trigonal InPtPdBa$_6$ (#149) / r2SCAN / E above hull 63 meV per atom / cohesive energy (E$_{coh}$) 3.19 eV per atom / density of states at the Fermi energy 0.61 per eV per atom / γ$_{band}$ 12.87 mJ/(mol K²) / mass per unit volume 4.70 g cm⁻³ / formation energy with SOC -0.464 eV per atom
tetragonal Al$_3$AuMg (#107) / r2SCAN / E above hull 70 meV per atom / cohesive energy (E$_{coh}$) 3.43 eV per atom / density of states at the Fermi energy 0.22 per eV per atom / γ$_{band}$ 2.60 mJ/(mol K²) / mass per unit volume 5.36 g cm⁻³ / formation energy with SOC -0.269 eV per atom
cubic WTi (#227) / r2SCAN / C$_V$,m at 50 K 13.0 J/(mol K) / C$_V$,m at 100 K 31.4 J/(mol K) / C$_V$,m at 200 K 43.8 J/(mol K) / C$_V$,m at 298 K 47.0 J/(mol K) / C$_V$,m at 600 K 49.2 J/(mol K) / C$_V$,m at 1000 K 49.6 J/(mol K)
monoclinic NiCo (#12) / PBEsol+DMFT / Sommerfeld coefficient γ 36.22 mJ/(mol K²)
monoclinic VSTe (#10) / PBEsol+DMFT / Sommerfeld coefficient γ 12.825 mJ/(mol K²)
orthorhombic RuCrY$_2$O$_7$ (#74) / r2SCAN+U / E above hull 0.0 meV per atom / density of states at the Fermi energy 0.16 per eV per atom / γ$_{band}$ 4.3 mJ/(mol K²) / mass per unit volume 5.73 g cm⁻³
Ni2PtZn (P4/mmm) / r2SCAN / E above hull 58 meV per atom / cohesive energy (E$_{coh}$) 4.37 eV per atom / density of states at the Fermi energy 0.63 per eV per atom / γ$_{band}$ 5.92 mJ/(mol K²) / mass per unit volume 12.64 g cm⁻³ / formation energy with SOC -0.250 eV per atom
Ni12Ag3Sn (P4/mmm) / PBEsol+DMFT / Sommerfeld coefficient γ 182.9 mJ/(mol K²)
rock-salt NbC / PBEsol+DMFT / Sommerfeld coefficient γ 1.844 mJ/(mol K²); vs lab value: Sommerfeld coefficient 2.84 mJ/(mol K²) (nearly stoichiometric composition)
monoclinic AlAuAg$_2$F$_6$ (#12) / r2SCAN / vibrational entropy at 50 K 43 J/(mol K) / vibrational entropy at 100 K 107 J/(mol K) / vibrational entropy at 200 K 213 J/(mol K) / vibrational entropy at 298 K 292 J/(mol K) / vibrational entropy at 600 K 451 J/(mol K) / vibrational entropy at 1000 K 575 J/(mol K)
Ge2O3F2 (P-1) / r2SCAN / C$_V$,m at 50 K 9.8 J/(mol K) / C$_V$,m at 100 K 41.3 J/(mol K) / C$_V$,m at 200 K 95.9 J/(mol K) / C$_V$,m at 298 K 126.0 J/(mol K) / C$_V$,m at 600 K 158.9 J/(mol K) / C$_V$,m at 1000 K 168.7 J/(mol K)
Nb$_2$WTiO$_8$(010) surface (Cmmm), film 6.9 angstroms in thickness / PBEsol+DMFT / Sommerfeld coefficient γ 22.25 mJ/(mol K²)